DFT results

Crystal, Space group, Theory, Volume of the unit cell [Å³], Number of atoms in the cell
RuIrO4, P-421m, PBEsol, 125.3, 12